Formula & Symmetry & Functional & Result \\
\hline
CCo$_{2}$NiSc & P4/mmm & PBEsol & average DOS within approximately ±0.4 eV of the Fermi level 0.683 states/eV per atom \\
manganese(II,III) oxide & Pbcm & r2SCAN+U & centroid of the Mn-projected phonon DOS 237 cm-1; centroid of the O-projected phonon DOS 415 cm-1 \\